Simulation summary

Calculations on MgZn2HgSe2Te2 [Pm] with PBEsol yield a unit cell volume (8 atoms) of 221.9 Å³ and a volume per atom of 27.74 Å³.